DFT results

rhombohedral ZnSiAs2 (zinc silicon diarsenide) (R3m) by r²SCAN => band centre from the Fermi level (filled shells, As 4p) -3.61 eV
SrSn3 (R-3m) by r²SCAN => resistivity times mean free path 27.7 10⁻¹⁶ Ω m², resistivity times mean free path, along the best axis 25.7 10⁻¹⁶ Ω m², resistivity times mean free path, along the worst axis 28.8 10⁻¹⁶ Ω m², spin polarisation of the current, negative for the minority spin 0.00 %